Simulation summary

| Formula | Space group | System | Theory | Remark | Result |
|---|---|---|---|---|---|
| rhombohedral TcAg6F12(11-20) surface | #148 | - | DFT (r2SCAN) | - | surface energy per unit area 0.30 J m-2 |
| orthorhombic Pd2CoTi3Ge3 | #38 | +1% biaxial strain in the (001) plane, other dimensions held | DFT (r2SCAN) | - | average nearest-neighbour interatomic distance 2.490 angstrom; smallest first-neighbour distance of titanium 2.654 angstrom; maximum distance from Ti to its first-shell neighbors 3.445 angstrom |
| BaPd2In3 | Cmcm | - | DFT (r2SCAN) | - | average QTAIM charge of Ba 1.20 e; average QTAIM charge of Pd -0.75 e; average QTAIM charge of In 0.10 e |
| hexagonal Sn3Pd2IrY3 | #189 | - | DFT (r2SCAN) | - | mean atomic volume 21.6 Å3/atom |
| tetragonal GaZnCu4TiSc | #123 | - | DFT (r2SCAN) | - | interband part of Im ε(ω) at a photon energy of 0.5 eV 38; interband part of Im ε(ω) at a photon energy of 0.75 eV 30; interband part of Im ε(ω) at a photon energy of 1 eV 28; interband part of Im ε(ω) at a photon energy of 1.25 eV 30; interband part of Im ε(ω) at a photon energy of 1.5 eV 21; interband part of Im ε(ω) at a photon energy of 2 eV 12 |
| orthorhombic Ga5ZnCa6 | #65 | - | DFT (r2SCAN) | - | L* 83; CIELAB a* 4; b* (CIELAB color) 8; C* value in CIELAB color space 9 |
| orthorhombic Sc2BaTe4 | #62 | lanthanum incorporated on the barium sublattice, in the growth that favours it most | r²SCAN+rVV10 with HSE06 band edges | - | formation energy with the Fermi level at midgap -0.35 eV |
| rhombohedral MgCs2C2O6 | #166 | - | DFT (PBEsol) | doubtful: it relaxed to a cell whose proportions differ from the given one's by over 8% | bulk modulus B 26 GPa |
| monoclinic ScSr2SbO6 | - | cobalt incorporated on the scandium sublattice | r²SCAN with HSE06 band edges | further charges may be stable | number of unpaired electrons in the 0 charge state 4; number of unpaired electrons in the -1 charge state 3; number of unpaired electrons in the -2 charge state 2 |
| monoclinic C16H8F2N2O2 | #14 | - | r²SCAN+rVV10 | - | electric field gradient Vzz at O -15.6 ×10²¹ V/m²; η of the EFG at O 0.05; O quadrupolar coupling constant CQ (absolute value) 9.66 MHz; highest NQR transition frequency for O 2.90 MHz; electric field gradient Vzz at N -7.11 ×10²¹ V/m²; η of the EFG at N 0.39 |
| tetragonal Sn2Ni9Cr | #123 | - | DFT (r2SCAN) | - | Cr 3d electron count per atom (filled states) 5.1; EF-referenced center of mass of the occupied Cr 3d partial DOS -2.47 eV; Ni 3d electron count per atom (filled states) 8.9; EF-referenced center of mass of the occupied Ni 3d partial DOS -1.91 eV; Sn 5s electron count per atom (filled states) 1.5; EF-referenced center of mass of the occupied Sn 5s partial DOS -8.69 eV |
| orthorhombic Mo3W2Nb3 | #71 | -2% biaxial strain in the (001) plane | DFT (r2SCAN) | - | mean atomic volume 16.1 Å3/atom |